Calculated properties

orthorhombic LaRuGa (Pnma) by r2SCAN -> Drude plasma energy ħΩ_p 3.54 eV, Fermi velocity v<sub>F</sub> (rms) 4.23 ×10⁵ m/s, product of resistivity and mean free path 17.6 ×10⁻¹⁶ Ω m², lowest plasma frequency ω<sub>p</sub> 2.87 eV, plasma frequency along the direction where it is highest 4.22 eV, ρλ product along the best axis 11.9 ×10⁻¹⁶ Ω m²
hexagonal HfTi<sub>2</sub> (P6/mmm) by r2SCAN -> Hf-site V<sub>zz</sub> 3.58 ×10²¹ V/m², η<sub>Q</sub>(Hf) 0.00, magnitude of the Hf quadrupole coupling constant 292 MHz, highest NQR transition frequency for Hf 62.5 MHz, Ti-site V<sub>zz</sub> 0.18 ×10²¹ V/m², η<sub>Q</sub>(Ti) 0.00
trigonal potassium germanium fluoride, n-type conduction by r2SCAN + SOC -> 300 K Seebeck coefficient when doped to 1e+18 carriers per cubic centimeter -439 μV K⁻¹, 300 K Seebeck coefficient when doped to 1e+19 carriers per cubic centimeter -246 μV K⁻¹, 300 K Seebeck coefficient when doped to 1e+20 carriers per cubic centimeter -88 μV K⁻¹, 300 K Seebeck coefficient when doped to 1e+21 carriers per cubic centimeter -21 μV K⁻¹
L12 Fe<sub>3</sub>Ni(221) surface (Pm-3m) by r2SCAN -> E<sub>vac</sub> − E<sub>F</sub> 4.40 eV